Simulation summary

Sr$_{3}$LaTi$_{4}$O$_{12}$ (Amm2) by r2SCAN+U => Drude plasma frequency 2.15 eV, √⟨v_F²⟩ 3.82 ×10⁵ m/s, product of electrical resistivity ρ and carrier mean free path λ 41.3 ×10⁻¹⁶ Ω m², plasma frequency along the direction where it is lowest 2.06 eV, maximum plasma frequency 2.28 eV, ρ$_{0λ}$ along the best axis 38.2 ×10⁻¹⁶ Ω m²
LaNiBC (P4/nmm) by r²SCAN => Drude plasma frequency 2.56 eV, √⟨v_F²⟩ 3.71 ×10⁵ m/s, product of electrical resistivity ρ and carrier mean free path λ 33.3 ×10⁻¹⁶ Ω m², plasma frequency along the direction where it is lowest 1.79 eV, maximum plasma frequency 2.86 eV, ρ$_{0λ}$ along the best axis 27.5 ×10⁻¹⁶ Ω m²
MnRhIr$_{4}$ (C2/m) by r²SCAN => Drude plasma frequency 3.31 eV, √⟨v_F²⟩ 2.59 ×10⁵ m/s, product of electrical resistivity ρ and carrier mean free path λ 13.0 ×10⁻¹⁶ Ω m², plasma frequency along the direction where it is lowest 3.04 eV, maximum plasma frequency 3.65 eV, ρ$_{0λ}$ along the best axis 11.2 ×10⁻¹⁶ Ω m²
CaPtIn$_{3}$ (Pnma) by r²SCAN => Drude plasma frequency 3.37 eV, √⟨v_F²⟩ 6.52 ×10⁵ m/s, product of electrical resistivity ρ and carrier mean free path λ 29.6 ×10⁻¹⁶ Ω m², plasma frequency along the direction where it is lowest 2.29 eV, maximum plasma frequency 4.64 eV, ρ$_{0λ}$ along the best axis 16.1 ×10⁻¹⁶ Ω m²
WPd3Pt4 (I4/mmm) by r²SCAN => Drude plasma frequency 3.94 eV, √⟨v_F²⟩ 3.84 ×10⁵ m/s, product of electrical resistivity ρ and carrier mean free path λ 13.7 ×10⁻¹⁶ Ω m², plasma frequency along the direction where it is lowest 3.63 eV, maximum plasma frequency 4.09 eV, ρ$_{0λ}$ along the best axis 13.0 ×10⁻¹⁶ Ω m²
TiTaF (Cm) by r2SCAN+rVV10 => Drude plasma frequency 3.61 eV, √⟨v_F²⟩ 3.08 ×10⁵ m/s, product of electrical resistivity ρ and carrier mean free path λ 12.6 ×10⁻¹⁶ Ω m², plasma frequency along the direction where it is lowest 0.15 eV, maximum plasma frequency 5.41 eV, ρ$_{0λ}$ along the best axis 5.62 ×10⁻¹⁶ Ω m²
Sn$_{6}$Sb$_{2}$AsTe$_{3}$ (C2/m) by r2SCAN+rVV10 => Drude plasma frequency 5.58 eV, √⟨v_F²⟩ 7.86 ×10⁵ m/s, product of electrical resistivity ρ and carrier mean free path λ 13.6 ×10⁻¹⁶ Ω m², plasma frequency along the direction where it is lowest 5.11 eV, maximum plasma frequency 6.11 eV, ρ$_{0λ}$ along the best axis 11.8 ×10⁻¹⁶ Ω m²
ScCo$_{4}$Ge$_{2}$ (P4$_{2}$/mnm) by r²SCAN => Drude plasma frequency 3.31 eV, √⟨v_F²⟩ 2.89 ×10⁵ m/s, product of electrical resistivity ρ and carrier mean free path λ 17.0 ×10⁻¹⁶ Ω m², plasma frequency along the direction where it is lowest 2.88 eV, maximum plasma frequency 4.02 eV, ρ$_{0λ}$ along the best axis 12.4 ×10⁻¹⁶ Ω m²